Calculated properties

Q: What does r2SCAN give for HfNiCuAl intermetallic (space group F4̄3m)?
A: The average QTAIM atomic volume of Hf is 13.2 Å^3, the average QTAIM atomic volume of Ni is 17.6 Å^3, the average QTAIM atomic volume of Cu is 16.1 Å^3 and the average QTAIM atomic volume of Al is 9.7 Å^3.

Task: estimate the r2SCAN result for RbNaTiO3 (space group C2/c).
Answer: principal EFG component V_zz at the Rb site 6.95 ×10²¹ V/m², η_Q(Rb) 0.19, modulus of the rubidium nuclear quadrupole coupling e²Qq/h 22.4 MHz, highest Rb NQR frequency 11.3 MHz, principal EFG component V_zz at the Na site -0.84 ×10²¹ V/m² and η_Q(Na) 0.10

Q: What does r2SCAN give for SrSe₂O₅ (space group P1̄)?
A: The minimum Se–O interatomic distance is 1.65 angstrom and the minimum Sr–O interatomic distance is 2.51 angstrom.

Task: estimate the r2SCAN result for ZrBeHg intermetallic (space group Cmcm).
Answer: number of electrons outside the atoms per formula unit 0.84